According to r2SCAN+rVV10, Cs₂(HF₂)Br (P4/mmm) has a magnetic moment per formula unit of 0.00 μB.
According to r²SCAN, ScRhSi₂ (Pnma) has a magnetic moment per formula unit of 0.00 μB.